Simulation summary

When Ag2Pd5Sb (I4/mmm) is calculated with PET-MAD-S 1.6 (machine-learned potential), the conventional cell volume (Z = 2) is 258.3 Å³.

When RuSiO4 (I-4) is calculated with r2SCAN, the volume of the conventional unit cell (12 atoms) is 192.7 Å³.